crystal, space group, theory, remark, result
Ba₂DyOsO₆, "Fm3̄m, no. 225", r2SCAN shifted to the HSE06 gap, -, optical absorption coefficient for vertical transitions at a wavelength of 589 nm 0.00 per μm; ideal solar conversion efficiency of a 0.5 micron thick PV cell without phonon-assisted absorption 6.2 %
Zr₆In₂S, "Fm3̄m, no. 225", r2SCAN shifted to the HSE06 gap, "The value of refractive_index_at_long_wavelengths lies beyond what a crystal can have, so it's doubtful", optical absorption coefficient for vertical transitions at a wavelength of 589 nm 51 per μm; ideal solar conversion efficiency of a 0.5 micron thick PV cell without phonon-assisted absorption 0.4 %
CsCl-type TlI, -, r2SCAN shifted to the HSE06 gap + SOC, -, optical absorption coefficient for vertical transitions at a wavelength of 589 nm 0.00 per μm; ideal solar conversion efficiency of a 0.5 micron thick PV cell without phonon-assisted absorption 9.1 %
BaPo, Fm-3m, r2SCAN shifted to the HSE06 gap + SOC, -, optical absorption coefficient for vertical transitions at a wavelength of 589 nm 6.2 per μm; ideal solar conversion efficiency of a 0.5 micron thick PV cell without phonon-assisted absorption 16.4 %
Rb₂PbUO₆, "Fm3̄m, no. 225", r2SCAN shifted to the HSE06 gap + SOC, -, optical absorption coefficient for vertical transitions at a wavelength of 589 nm 0.00 per μm; ideal solar conversion efficiency of a 0.5 micron thick PV cell without phonon-assisted absorption 9.9 %
RbKBiF6, P-31c, r2SCAN shifted to the HSE06 gap, -, optical absorption coefficient for vertical transitions at a wavelength of 589 nm 0.00 per μm
In₇Cl₉, "Pa3̄, no. 205", r2SCAN+rVV10 shifted to the HSE06 gap, -, optical absorption coefficient for vertical transitions at a wavelength of 589 nm 0.00 per μm; ideal solar conversion efficiency of a 0.5 micron thick PV cell without phonon-assisted absorption 3.7 %
Cd₃ZnO₄, "P4̄3m, no. 215", r2SCAN shifted to the HSE06 gap, -, optical absorption coefficient for vertical transitions at a wavelength of 589 nm 13 per μm; ideal solar conversion efficiency of a 0.5 micron thick PV cell without phonon-assisted absorption 33.1 %
LiScNiSn, "F4̄3m, no. 216", r2SCAN shifted to the HSE06 gap, -, optical absorption coefficient for vertical transitions at a wavelength of 589 nm 41 per μm; ideal solar conversion efficiency of a 0.5 micron thick PV cell without phonon-assisted absorption 13.1 %